DFT results

formula, symmetry, case, theory, remark, result
CoAlO3, R-3, -, DFT-HSE06, -, calculated direct band gap 4.50 eV
yttrium orthoaluminate, R-3c, -, DFT-r2SCAN, without LO-TO splitting, highest Γ-point phonon frequency 780 cm-1
ScPd9Ag2, P4/mmm, -, DFT-r2SCAN, -, lightness (L*) 81; CIELAB red-green coordinate a* 3; yellowness (b*) -1; chroma (C*ab) 3
PtGeSe, Pca21, "Pt vacancy, in the growth that favours it most", r2SCAN with HSE06 band edges, further charges may be stable, formation energy in the +4 charge state with the Fermi level at the valence band maximum 2.61 eV; formation energy in the +3 charge state with the Fermi level at the valence band maximum 2.10 eV; formation energy in the +2 charge state with the Fermi level at the valence band maximum 1.76 eV; formation energy in the +1 charge state with the Fermi level at the valence band maximum 2.21 eV; formation energy in the 0 charge state with the Fermi level at the valence band maximum 2.54 eV; formation energy in the -2 charge state with the Fermi level at the valence band maximum 4.43 eV
Ag4GeP10, R3m, -, DFT-HSE06, -, calculated energy band gap 0.00 eV
Sr8Rh2P, C2/m, -, DFT-r2SCAN, -, stiffness matrix element C11 40.9 GPa; stiffness matrix element C12 22.8 GPa; stiffness matrix element C13 17.8 GPa; stiffness matrix element C22 34.3 GPa; stiffness matrix element C23 12.8 GPa; stiffness matrix element C33 34.0 GPa
CaAu2Br8, I422, -, r2SCAN+rVV10, -, convex hull distance ΔE_hull 27 meV atom⁻¹; crystal binding energy relative to isolated atoms 2.70 eV per atom; mass density 5.47 g/cm3; ΔEf with SOC -0.725 eV per atom
CsYMgI6, P312, -, r2SCAN+rVV10, -, Vzz(Mg) -0.123 ×10²¹ V/m²; quadrupole asymmetry parameter for magnesium 0.00; absolute value of eQV_zz/h at the magnesium nucleus 0.593 MHz; highest Mg NQR frequency 0.178 MHz; Vzz(I) -16.7 ×10²¹ V/m²; quadrupole asymmetry parameter for iodine 0.24
NbIrTiAl, F-43m, -, DFT-HSE06, not the ground state, volume per atom 15.6 A^3/atom
"PdAs2 (110) (Pa-3)/LaOF (100) (P4/nmm) interface, coincidence cell 4", -, -, r2SCAN+rVV10, -, minimum distance across the interface d_min 2.20 angstrom; dipole-induced potential shift at the interface 1.84 eV
BaSc2Si3O10, P21/m, Ba_Sc, r2SCAN with HSE06 band edges, further charges may be stable, "E_ZPL (electron capture, initial charge 0) 5.22 eV; dFC (electron capture, initial charge state 0) 1.45 eV; mean energy of the phonons coupled to electron capture by a center of charge 0 75 meV; lower-bound Huang-Rhys factor for capture of an electron by the defect with charge 0 19.2; classical activation energy for non-radiative electron capture by a centre of charge 0 2.46 eV; luminescence band maximum for radiative capture of an electron by the defect with charge 0 3.77 eV"
YZnSi, I41md, -, DFT-r2SCAN, -, DOS at the Fermi level 0.38 per eV per atom